Simulation summary

Crystal	Symmetry	System	Method	Remark	Result
Sr$_3$MoO$_6$	C2/m, #12	P = 20 GPa	PBEsol+U	-	median of the optical transition energies 7.948 eV
LaNiRh2	R-3m	-	DFT (r2SCAN)	-	σ$_{abs}$/V for a small spherical nanoparticle in water at λ = 400–700 nm 13 μm²/μm³; σ$_{abs}$/V for a small spherical nanoparticle in water at λ = 700–1350 nm 3.1 μm²/μm³
KAuH2F8	C2/m	-	hybrid DFT (HSE06)	-	calculated smallest valence-to-conduction band separation at the same k-point 4.38 eV; calculated band gap including spin-orbit coupling 4.37 eV; calculated minimum direct band gap with spin-orbit coupling 4.37 eV
K$_3$ErSb$_2$O$_6$	P$\bar{3}$m1, #164	-	hybrid DFT (HSE06)	4f levels left out	calculated VBM–CBM gap 3.8 eV
SrPd$_8$Zn$_4$	I4/mmm, #139	-	DFT (r2SCAN)	-	distance between the nearest palladium and zinc atoms 2.58 Å; distance between the nearest strontium and palladium atoms 3.05 Å
TbAg2Si2	I4/mmm	-	DFT (r2SCAN)	-	free-carrier plasma energy without interband screening 4.47 eV; minimum unscreened plasma energy over polarizations 4.24 eV; lowest plasmon energy 14.87 eV; solar absorptance α$_s$ (opaque) 47 %; daylight transmission at 10 nm thickness 32 %; spectral width of the indefinite-permittivity range 0.00 eV
BiCuOTe	P4/nmm, #129	-	HSE06 with spin–orbit coupling	-	intrinsic a-axis thermopower at 300 K -42 uV/K; intrinsic a-axis thermopower at 600 K -27 uV/K; intrinsic a-axis thermopower at 900 K -15 uV/K; intrinsic Seebeck coefficient along the c axis at 300 K -178 uV/K; intrinsic Seebeck coefficient along the c axis at 600 K -186 uV/K; intrinsic Seebeck coefficient along the c axis at 900 K -188 uV/K
CuAuGa2O4	P-6m2	Si on Ga's site	r²SCAN with HSE06 band edges	further charges may be stable	(+1/0) defect level below the bottom of the conduction band 0.05 eV
WVGe$_2$Si$_2$	Amm2, #38	-	PET-OMat-S (machine-learned potential)	-	frequency of the lowest Γ-point optical mode (negative values denote imaginary frequencies) 133.3 cm⁻¹
BaMgBiH	P3m1, #156	-	r²SCAN-L	-	hole eff. mass (directional harmonic avg.) 0.367 m_e
ScRh$_2$Sb	I4/mmm, #139	-	DFT (r2SCAN)	-	Fermi-level DOS projected onto Sc 3d orbitals (per eV per Sc atom) 0.21; Fermi-level DOS projected onto Rh 4d orbitals (per eV per Rh atom) 0.46; Fermi-level DOS projected onto Sb 5s orbitals (per eV per Sb atom) 0.008; Fermi-level DOS projected onto Sb 5p orbitals (per eV per Sb atom) 0.25
Mg$_4$Ni$_3$Rh	R$\bar{3}$m, #166	-	DFT (r2SCAN)	-	bulk resistivity times mean free path along the axis where the product is largest 18.5 ×10⁻¹⁶ Ω m²
ZrO$_2$	Pca2$_1$, #29	point defect La$_{Zr}$	r²SCAN, against HSE06's band edges	-	defect acceptor level above the valence band edge 0.87 eV; depth of the defect's deepest level from the nearer band edge 0.87 eV; peak emission energy E$_{em}$ of the defect 3.39 eV; classical carrier capture barrier ΔE$_b$ 2.35 eV
CsCr$_2$Cl$_6$	P$\bar{3}$1m, #162	-	r²SCAN+U+rVV10	-	Cr quadrupolar coupling constant C$_Q$ (absolute value) 19.5 MHz; position of the highest-frequency peak in the chromium NQR spectrum 9.77 MHz; electric field gradient (EFG) V$_{zz}$ at chlorine nuclei 11.6 ×10²¹ V/m²; (V$_{xx}$ − V$_{yy}$)/V$_{zz}$ at the Cl site 0.62; Cl quadrupolar coupling constant C$_Q$ (absolute value) 22.8 MHz; position of the highest-frequency peak in the chlorine NQR spectrum 12.1 MHz
MoPtSe$_2$Te$_2$	P$\bar{3}$m1, #164	-	r²SCAN+rVV10	-	formation enthalpy -0.3 eV per atom
Co$_4$PtAl$_5$	P4/mmm, #123	+1.6% (001) biaxial strain	r²SCAN+rVV10	-	DOS near E$_F$ (about ±0.2 eV) 0.417 states/eV per atom
Ni2Au	Fd-3m	-	DFT (r2SCAN)	-	DOS at the Fermi level 0.81 per eV per atom
CaO$_2$	Cmcm, #63	-	hybrid DFT (HSE06)	-	calculated VBM–CBM gap 4.4 eV
KNa$_2$GaI$_4$	P2/m, #10	-	r²SCAN+rVV10	-	calculated smallest valence-to-conduction band separation at the same k-point 3.31 eV; calculated band gap including spin-orbit coupling 3.15 eV
chalcopyrite InGaP$_2$	-	point defect O$_{P}$, defect formation energy minimized over growth conditions	r²SCAN with HSE06 band edges	further charges may be stable	formation energy with the Fermi level at midgap 1.88 eV
Ca$_3$Pd$_8$Au	R3m, #160	-	DFT (r2SCAN)	-	reflectivity at 450 nm 51 %; reflectivity at 550 nm 56 %; reflectivity at 633 nm 59 %; reflectivity at 650 nm 60 %
Rb$_2$Bi$_2$(SeO$_3$)$_3$F$_2$	Cm, #8	point defect N$_{O}$, Wyckoff position 2a (0.94, 0, 0.42)	DD-RSH-CAM	-	(0/-1) defect level above the top of the valence band 2.65 eV; (0/-1) defect level below the bottom of the conduction band 3.29 eV
Ca$_2$HfO$_4$	Pbam, #55	-	hybrid DFT (HSE06)	-	calculated smallest valence-to-conduction band separation at the same k-point 5.47 eV
K6Co2O7	P21/c	-	hybrid DFT (HSE06)	-	max. abs. magnetic moment per Co atom (within atomic spheres) 3.01 μ_B; max. abs. magnetic moment per O atom (within atomic spheres) 0.43 μ_B
FeTe	P6$_3$/mmc, #194	-	DFT (PBEsol)	-	magnetic moment 0.7 μB/atom
TiMnCoSn	F$\bar{4}$3m, #216	-	hybrid DFT (HSE06)	without LO-TO splitting	top zone-centre optical mode 290 cm⁻¹
LiLaGeO$_4$	Pbcn, #60	-	r²SCAN with spin–orbit coupling	-	SOC-induced valence-band spin splitting 0.00 meV; valence-band linear Rashba/Dresselhaus spin-splitting coefficient 0.00 eV Å; conduction-electron spin splitting 0.00 meV; coefficient α of the linear-in-k spin splitting in the conduction band 0.00 eV Å
La$_6$As$_2$Se$_3$S	C2/m, #12	-	r²SCAN+rVV10	-	ε$_2$ at 0.5 eV excluding the intraband (Drude) term 28; ε$_2$ at 0.75 eV excluding the intraband (Drude) term 5.8; ε$_2$ at 1 eV excluding the intraband (Drude) term 2.1; ε$_2$ at 1.25 eV excluding the intraband (Drude) term 1.3; ε$_2$ at 1.5 eV excluding the intraband (Drude) term 0.95; ε$_2$ at 2 eV excluding the intraband (Drude) term 1.4
SrPtGe$_2$	Immm, #71	-	G₀W₀@r²SCAN	-	τ$_e$ at 2 eV (G₀W₀) 8.8 fs; G0W0 electron inelastic mean free path at 2 eV 3.4 nm; G0W0 electron inelastic mean free path at 5 eV 1.1 nm; quasihole lifetime at 2 eV from one-shot GW 5.5 fs; G0W0 hole inelastic mean free path at 2 eV 1.8 nm
Tl$_2$CoMnO$_6$	P2$_1$/c, #14	-	r²SCAN+U	-	magnetic moment 0.6 μB/atom
AlGaP (Al content 93.75%)/gallium arsenide heterostructure grown on AlP$_{0.875}$Sb$_{0.125}$(110)	-	-	HSE06 with spin–orbit coupling	-	barrier height for electrons going from the first layer to the second layer 0.390 eV; barrier height for holes going from the first layer to the second layer -1.121 eV; calculated energy gap of the first layer 2.158 eV; calculated energy gap of the second layer 1.426 eV
double perovskite Ca$_2$MgWO$_6$	-	point defect Li$_{Ca}$, defect formation energy minimized over growth conditions	r²SCAN with HSE06 band edges	-	formation energy E$_f$ of the defect with charge +1 for a Fermi level at the top of the valence band 1.38 eV; formation energy E$_f$ of the defect with charge 0 for a Fermi level at the top of the valence band 1.91 eV; formation energy E$_f$ of the defect with charge -1 for a Fermi level at the top of the valence band 3.19 eV